Calculated properties

formula	symmetry	system	method	remark	result
SrAu2GeSe2S2	No. 5	-	r2SCAN and r2SCAN+rVV10	-	largest linear electro-optic coefficient 4.37 pm/V; maximum electro-optic figure of merit n³r 68.9 pm/V; maximum n³r/ε with ε along the applied field 4.94 pm/V
Y2PdPt2	No. 127	-	r²SCAN	-	N(EF) with SOC 0.43 per eV per atom
4H-carborundum	No. 186	O atom occupying a C lattice site adjacent to an interstitial N atom	HSE06	O_C–N_i(0) can rearrange into a lower defect; O_C–N_i can rearrange into a lower defect	total magnetization for charge state q = 0 1 μ_B
Sr8AuBi5	I-4	-	r2SCAN shifted to the HSE06 gap with spin–orbit coupling	-	RI (long-wavelength limit) 3.64; electronic contribution to the dielectric constant 13.3; n at 589 nm 3.50; birefringence Δn at long wavelengths 0.204; birefringence at 589 nm 0.199; direct absorption edge (α = 1 μm⁻¹) 0.72 eV
AgZrPd2	No. 123	-	HSE06	-	DOS within ~0.2 eV of EF 0.278 states/eV per atom; average vF 6.981 10⁵ m/s
Pd3Te2	Cmcm	-	r²SCAN	-	one-dimensional r.m.s. amplitude of vibration of palladium atoms at 0 K 0.044 Å; one-dimensional r.m.s. amplitude of vibration of tellurium atoms at 0 K 0.039 Å
vanadyl arsenate	No. 5	-	r2SCAN+U	-	incompressibility 40 GPa
CaP3O9	No. 20	-	r²SCAN	-	incompressibility 52 GPa
Li2AlGaI8	C2	-	r²SCAN	-	lowest zone-center optical phonon frequency (negative if imaginary) 23.76 cm-1; mean high-frequency relative permittivity 3.339; static refractive index n(0) averaged over directions 1.827
ScHf2In3	No. 123	-	r²SCAN	-	electric field gradient Vzz at Sc 1.11 ×10²¹ V/m²; asymmetry parameter of the electric field gradient at Sc 0.00; magnitude of CQ(Sc) 5.89 MHz; highest Sc NQR frequency 1.26 MHz; electric field gradient Vzz at Hf 15.3 ×10²¹ V/m²; asymmetry parameter of the electric field gradient at Hf 0.00
C12H12Br2MnN4O2	No. 15	-	r2SCAN+rVV10	-	VB1–VB2 splitting in the spin channel of the VBM 0.00 eV
CsAcSeS	No. 160	-	r2SCAN+rVV10 shifted to the HSE06 gap	-	RI (long-wavelength limit) 2.12; electronic contribution to the dielectric constant 4.49; n at 589 nm 2.22; birefringence Δn at long wavelengths 0.050; birefringence at 589 nm 0.066; reciprocal dispersive power 15
Li6Cl2IBr3	No. 1	-	PBEsol	-	incompressibility 21 GPa
NiTi3S6	No. 163	-	r²SCAN	-	electric field gradient Vzz at Ni 0.40 ×10²¹ V/m²; asymmetry parameter of the electric field gradient at Ni 0.00; magnitude of CQ(Ni) 1.58 MHz; highest Ni NQR frequency 0.788 MHz; electric field gradient Vzz at S 3.90 ×10²¹ V/m²; asymmetry parameter of the electric field gradient at S 0.22
MgRuTaO6	P42nm	-	HSE06	-	calculated energy band gap 2.38 eV
RbHg2	Imma	(011) surface, ending in Rb over Hg	r²SCAN	-	outward relaxation of surface Rb atoms relative to the slab center 0.13 Å
LaCo6Ge6	P6/mmm	-	r²SCAN	-	formation energy -0.11 eV atom⁻¹
SrPtCd	No. 62	-	r²SCAN	-	incompressibility 67 GPa
AgInGeS4	I-4	-	r2SCAN+rVV10 and r2SCAN	-	frequency of the most intense IR-active phonon 308 cm-1; intensity of the strongest IR band 672 km/mol; total infrared intensity 1881 km/mol; largest ωLO among the polar modes 411 cm-1
SrCd5Cl12	No. 12	-	r2SCAN+rVV10 shifted to the HSE06 gap	-	RI (long-wavelength limit) 1.81; electronic contribution to the dielectric constant 3.29; n at 589 nm 1.84; birefringence Δn at long wavelengths 0.039; birefringence at 589 nm 0.041; reciprocal dispersive power 38
Sr2ZnBiN	No. 123	-	r²SCAN	-	electric field gradient Vzz at N 7.36 ×10²¹ V/m²; asymmetry parameter of the electric field gradient at N 0.00; magnitude of CQ(N) 3.64 MHz; highest N NQR frequency 2.73 MHz
palladium monotelluride (10-10) (P63/mmc) deposited on lanthanum fluoride selenide (10-10) (P63/mmc), fit 3	-	-	r2SCAN+rVV10	this method failed a lab check: work of separation	work of separation 0.297 J/m^2
NaV2Cl6	No. 12	-	r2SCAN+U	-	width of the hyperbolic region 0.25 eV; avg. Im ε_inter for λ from 800 to 2500 nm 0.20
Cu4Se5S(100) slab	No. 59	-	r²SCAN	-	vacuum work function 5.38 eV